First-principles data

Hf2Cr3Fe (C2/m, monoclinic) | r²SCAN | Fermi-level DOS projected onto Hf 5d orbitals (per eV per Hf atom): 0.42 | Fermi-level DOS projected onto Cr 3d orbitals (per eV per Cr atom): 0.60 | Fermi-level DOS projected onto Fe 3d orbitals (per eV per Fe atom): 0.34
PrMo2Si2C (P4/mmm, tetragonal), -1.5% biaxial strain parallel to (001) | vdW-DF3-opt1 | density of states N(E) averaged over approximately E_F ± 0.2 eV: 0.528 states/eV per atom | strain-induced change in total energy: 10.31 meV per atom | direction-averaged in-plane stress σ_ip (positive for tension): -6.922 GPa
orthorhombic palladium diselenide, free carriers (electrons) | r2SCAN+SOC (remark: The undoped crystal's own electrons and holes change the coefficient by 10 μV/K or more up to 10²⁰ per cm³ at 300 K, up to 10²⁰ at 600 K and up to 10²⁰ at 900 K, and the second set's often at heavier doping and lower temperature too. Those values hang on the overlap, and on giving electrons and holes the same relaxation time. r2SCAN can close a real gap. HSE06 gives these bands a gap of 0.57 eV) | thermoelectric power (TEP) at 300 K with doping of 1e+18 per cubic centimetre: -45 μV/K | thermoelectric power (TEP) at 300 K with doping of 1e+19 per cubic centimetre: -66 μV/K | thermoelectric power (TEP) at 300 K with doping of 1e+20 per cubic centimetre: -111 μV/K | thermoelectric power (TEP) at 300 K with doping of 1e+21 per cubic centimetre: -35 μV/K
Na4CaSb2 (R-3m, rhombohedral) | MS-PBEl | ΔH_f: -0.56 eV atom⁻¹